r2SCAN+rVV10 predicts that C15H13NO (Cc, monoclinic) has a dNN(H–N) of 1.02 Å, a dNN(C–H) of 1.08 Å, a dNN(C–O) of 1.23 Å and a smallest carbon–carbon separation d_min of 1.38 Å. r2SCAN gives NaLiNH (Pnma, orthorhombic) a dNN(N–H) of 1.02 Å, a dNN(Li–N) of 1.96 Å and a dNN(Na–N) of 2.40 Å. r2SCAN gives LaHfTa3O11 (C2, monoclinic) a dNN(Ta–O) of 1.93 Å, a dNN(Hf–O) of 2.05 Å and a dNN(La–O) of 2.44 Å. r2SCAN+rVV10 gives Tl2CaCeS4 (P2/m) a dNN(Ce–S) of 2.69 Å, a dNN(Ca–S) of 2.83 Å and a dNN(Tl–S) of 3.15 Å. r2SCAN+rVV10 gives C15H13Cl2CoN5S (P-1, triclinic) a dNN(Co–Cl) of 2.22 Å. r2SCAN+rVV10 predicts that CoFeTe4 (P2/m, monoclinic) has a dNN(Co–Te) of 2.54 Å and a dNN(Fe–Te) of 2.62 Å. r2SCAN predicts that BaSr6Zn2 (C2/m) has a dNN(Sr–Zn) of 3.29 Å and a dNN(Ba–Zn) of 3.85 Å. r2SCAN+rVV10 gives Na3InS3 (C2/c) a dNN(In–S) of 2.43 Å and a dNN(Na–S) of 2.71 Å.